DFT results

According to DFT-r2SCAN, a (100)-oriented ZrP₂S₆ surface (P4₂/m) (terminated by P over 2 S) has a surface energy γ of 0.29 J/m2. According to DFT-r2SCAN, TmAu (Cmcm) has an optical dielectric constant (real part, 633 nm) of -9.8 and an imaginary dielectric function ε2(633 nm) of 16. At the DFT-r2SCAN level, NaAg(BF₄)₂ (R3̄) shows a V/N of 11.4 A^3/atom. At the DFT-HSE06 level, the Cl_{O}–N_{O} pair in β-Ga₂O₃ (C2/m) shows a (+2/+1) thermodynamic transition level above the valence band edge of 1.30 eV, a (+2/+1) thermodynamic transition level below the conduction band edge of 2.89 eV, a (+1/0) thermodynamic transition level above the valence band edge of 1.84 eV and a donor ionization energy (+1/0) of 2.34 eV. At the r2SCAN with spin–orbit coupling level, BiRuO₄ (C2/c) shows an anisotropy constant K of 0.77 MJ/m³. According to r2SCAN+rVV10, PdSe₆Br₂ (P1̄) (at 600 K) has a median heat-carrier MFP of 6.1 nm, a median group velocity of heat-carrying phonons of 1.6 km/s and a median phonon lifetime (heat-carrying modes) of 3.5 ps. At the DFT-HSE06 level, Li₂SmSbSe₄ (P2/m) (remark: 4f levels left out) shows a computed direct gap Eg^dir of 2.08 eV, a computed Eg^SOC of 1.47 eV and a computed direct band gap with SOC of 2.01 eV. According to DFT-PBEsol, LaPdAuAg (R3m) has a room-temperature resistivity of 25.7 μΩ·cm. According to DFT-PBEsol, Na₂ScBiSe₂S₂ (P2/m) (+0.5% biaxial strain in the (001) plane) has a hole conductivity effective mass (directional harmonic mean) of 0.395 m_e, a median optical transition energy of 4.076 eV, an E(ε) − E(0) of 0.307 meV per atom and a mean in-plane stress σ∥ (positive = tensile) of 0.515 GPa. According to DFT-HSE06, NdMnO₄ (I4₁/amd) (remark: 4f levels left out) has a computed direct gap Eg^dir of 3.34 eV. According to DFT-r2SCAN, CaSc₂Rh₃ (P4/mmm) has a 3d-projected local density of states at the Fermi level per eV per calcium atom of 0.21, a 3d-projected local density of states at the Fermi level per eV per scandium atom of 0.27 and a 4d-projected local density of states at the Fermi level per eV per rhodium atom of 0.18. At the DFT-r2SCAN level, La3Co2Si4 (C2/m) shows a V/N of 20.2 A^3/atom. At the DFT-r2SCAN level, a (100)-oriented Ba₃TiTa₄O₁₅ surface (Pc) shows a surface energy γ of 0.99 J/m2. According to r2SCAN+rVV10, AgCuCdSnSe4 (I-4) has a first moment of the normalized silver partial phonon density of states of 77 cm⁻¹, a first moment of the normalized copper partial phonon density of states of 115 cm⁻¹, a first moment of the normalized cadmium partial phonon density of states of 98 cm⁻¹, a first moment of the normalized tin partial phonon density of states of 135 cm⁻¹ and a first moment of the normalized selenium partial phonon density of states of 149 cm⁻¹. At the r2SCAN+rVV10 level, CsAcHgSe₃ (Cmcm) shows an energy above the hull (EAH) of 0.0 meV per atom, an energy of cohesion of 3.76 eV per atom, a mass density of 6.37 g/cc and an E_form (SOC) of -1.520 eV per atom. At the DFT-r2SCAN level, LiNbF₆ (R3̄) shows a first moment of the normalized lithium partial phonon density of states of 327 cm⁻¹, a first moment of the normalized niobium partial phonon density of states of 271 cm⁻¹ and a first moment of the normalized fluorine partial phonon density of states of 301 cm⁻¹.